PdRb₂H₄ (space group P4₂/mnm) | HISS | theoretical bandgap 4.85 eV
Ni2V2O7 (space group C2/m) | PBEsol+DMFT | theoretical bandgap 2.46 eV
BeHgTe₂ (space group Pna2₁) | r2SCAN+rVV10 | theoretical bandgap 1.44 eV
CdSbAs (space group P3m1) | mBEEF | theoretical bandgap 0.00 eV
SrNb2O5 (space group Cmmm) | HSE06 hybrid DFT | theoretical bandgap 0.00 eV
Ta2NbV2N5 (space group P3m1) | WC | theoretical bandgap 0.00 eV
Ti₅Sr₄Si₄O₂₂ (space group C2/m) | HSE06 hybrid DFT | theoretical bandgap 3.58 eV
UCa₅N₄ (space group C2/m) | HSE06 hybrid DFT | theoretical bandgap 0.65 eV